NaInCr2O8 (space group C2/m) by HSE06 -> unit cell volume 353.8 Å³, number of atoms in the cell 24, volume per atom 14.74 Å³
AuIn (space group Pm-3m) by sX-LDA -> unit cell volume 41.18 Å³, number of atoms in the cell 2
AgCuAu2Sn2 (space group Immm) by PET-OMat-S (machine-learned potential) -> volume of the conventional unit cell 237.9 Å³, number of atoms in the cell 12
1T-HfS2 (space group P-3m1) by LDA -> unit cell volume 61.72 Å³, number of formula units Z 1, volume per atom 20.57 Å³